According to r2SCAN+D3(BJ), Mo3S5Se [P3m1] has an average volume per atom of 18.2 Å³/atom.
At the B3LYP level, Tl2CdSnSe4 [I-42m] shows an average volume per atom of 32.1 Å³/atom.
According to MACE-MPA-0 (machine-learned potential), HfSc3Ti4P4 [I4mm] has an average volume per atom of 16.3 Å³/atom.
According to DFT (r2SCAN), orthorhombic Sn2Ca3O7 [Cmmm, No. 65] has an average volume per atom of 13.6 Å³/atom.